Simulation summary

amorphous As31Ge24Se37Te8 | r2SCAN+rVV10 (remark: a learned potential made the glass) | vibrational entropy at 300 K 4.80 k_B per atom | zero-point energy 27.4 meV atom⁻¹
zirconium silicon oxide glass (Si/(Zr+Si) = 0.39) | r2SCAN+rVV10 (remark: a learned potential made the glass) | vibrational entropy at 300 K 2.06 k_B per atom | zero-point energy 82.0 meV atom⁻¹
amorphous Y71Si29 oxide | r2SCAN+rVV10 (remark: a learned potential made the glass) | vibrational entropy at 300 K 2.30 k_B per atom | zero-point energy 73.6 meV atom⁻¹
amorphous Ge26Te49S25 | r2SCAN+rVV10 (remark: a learned potential made the glass) | vibrational entropy at 300 K 5.02 k_B per atom | zero-point energy 27.8 meV atom⁻¹
TaGeZrOx glass (Ta:Ge:Zr = 58:30:12) | r2SCAN+rVV10 (remark: a learned potential made the glass) | vibrational entropy at 300 K 2.42 k_B per atom | zero-point energy 73.5 meV atom⁻¹
In–Se glass (17 at.% In and 83 at.% Se) | r2SCAN+rVV10 (remark: a learned potential made the glass) | vibrational entropy at 300 K 5.28 k_B per atom | zero-point energy 23.6 meV atom⁻¹
glassy Ta–Co–W (76 at.% Ta, 13 at.% Co and 11 at.% W) | r²SCAN (remark: a learned potential made the glass) | vibrational entropy at 300 K 4.74 k_B per atom | zero-point energy 24.5 meV atom⁻¹
amorphous Al59Ge41 oxide | r2SCAN+rVV10 (remark: a learned potential made the glass) | vibrational entropy at 300 K 1.85 k_B per atom | zero-point energy 85.7 meV atom⁻¹
Zr-Hf-La-O-N glass (cation ratio Zr:Hf:La = 53:40:7, N/(N+O) = 0.5) | r2SCAN+rVV10 (remark: a learned potential made the glass) | vibrational entropy at 300 K 2.45 k_B per atom | zero-point energy 66.6 meV atom⁻¹
Ge–Si–Te–Se glass (25 at.% Ge, 8 at.% Si, 14 at.% Te and 53 at.% Se) | r2SCAN+rVV10 (remark: a learned potential made the glass) | vibrational entropy at 300 K 4.77 k_B per atom | zero-point energy 29.7 meV atom⁻¹
Hf-Al-Zr-O-N glass (cation ratio Hf:Al:Zr = 80:11:9, N/(N+O) = 0.19) | r2SCAN+rVV10 (remark: a learned potential made the glass) | vibrational entropy at 300 K 2.36 k_B per atom | zero-point energy 69.9 meV atom⁻¹
As–Se glass (11 at.% As and 89 at.% Se) | r2SCAN+rVV10 (remark: a learned potential made the glass) | vibrational entropy at 300 K 5.34 k_B per atom | zero-point energy 24.6 meV atom⁻¹